| compound | space group | system | theory | remark | result |
|---|---|---|---|---|---|
| Ruddlesden-Popper Ba2PbO4 | I4/mmm, No. 139 | gap: HSE06, wavelength: 589, thickness: 500 | r2SCAN with independent particles and HSE06's gap, at 589 nm | - | refractive index at 589 nm, if that lies below the direct gap 2.196; birefringence at 589 nm, if that lies below the direct gap 0.102 |
| Sr2Cu2CdO2S2 | I4/mmm, No. 139 | - | MACE-MPA-0 (machine-learned potential) | - | volume 17.6 Å³ per atom |
| BaHfN2 | P4/nmm, No. 129 | N_i, Δμ at the growth limit of lowest defect ΔHf | r2SCAN with HSE06 band edges | further charges may be stable | formation energy with Fermi level at valence band top (charge +1) 1.48 eV; formation energy with Fermi level at valence band top (charge 0) 2.58 eV; formation energy with Fermi level at valence band top (charge -1) 3.89 eV; formation energy with Fermi level at valence band top (charge -2) 6.67 eV; formation energy with Fermi level at valence band top (charge -3) 8.80 eV |
| ZrO2 | P42/nmc, No. 137 | Zr 3d5/2 XPS peak | HSE06 | - | binding energy from the valence band top 177.94 eV |
| CaSnIrO6 | P-31c, No. 163 | 193Ir Mössbauer parameters | r2SCAN | - | isomer shift against Ir metal (Ir) 0.90 mm/s |
| Ba2CrTaO6 | P63/mmc | - | r2SCAN+U | - | magnetic moment 0.00 μB per atom |
| CaCuAs | P63/mmc, No. 194 | As_i, Δμ at the growth limit of lowest defect ΔHf | r2SCAN with HSE06 band edges | further charges may be stable | formation energy with Fermi level in mid gap 1.12 eV |
| SnGeSi | P3m1, No. 156 | biaxially strained by -2% in the (0001) plane | PBEsol | - | volume 24.8 Å³ per atom |
| NaGe3P3 | Pmc21, No. 26 | - | r2SCAN | - | formation energy -0.22 eV per atom |
| film of Cu3Al(001) [Pmmn] on AlN(11-20) [P63mc], coincidence cell 2 | - | - | r2SCAN+rVV10 | - | shortest distance across 1.91 Å; interface dipole 0.457 eV |
| stannite Cu2HgGeS4 | - | - | r2SCAN | - | gap slope with pressure 36.6 meV/GPa; calculated gap slope with log volume -2.80 eV; calculated least direct gap slope with log volume -2.80 eV; hydrostatic bulk modulus 76.6 GPa |
| Ti2GaB2 | Cmmm, No. 65 | - | r2SCAN | - | states at the Fermi level per eV per atom of its element (Ti 3d) 0.66; states at the Fermi level per eV per atom of its element (Ga 4s) 0.007; states at the Fermi level per eV per atom of its element (Ga 4p) 0.12; states at the Fermi level per eV per atom of its element (B 2p) 0.048 |
| Ca3MgTe4 | P4/mmm, No. 123 | - | r2SCAN+rVV10 | - | elastic constant (C11) 77.9 GPa; elastic constant (C12) 33.1 GPa; elastic constant (C13) 17.6 GPa; elastic constant (C33) 97.1 GPa; elastic constant (C44) 22.3 GPa; elastic constant (C66) 40.2 GPa |
| PbLa2Br8 | C2/m | - | r2SCAN+rVV10 | - | electron mass within layers 5.5 m_e; electron density of states mass 3.2 m_e; effective density of conduction states at 300 K 1.5e+20 per cm³; distance to the next conduction band 0.00 eV; hole mass 1.4 m_e; hole mass within layers 0.91 m_e |
| NdBi2O4Cl | P4/mmm | - | r2SCAN | - | mean longitudinal polar phonon 45 meV |
| FeCoNi2B4 | Pm, No. 6 | - | WC | doubtful: it includes the strain energy of another functional's geometry | formation energy -0.37 eV per atom |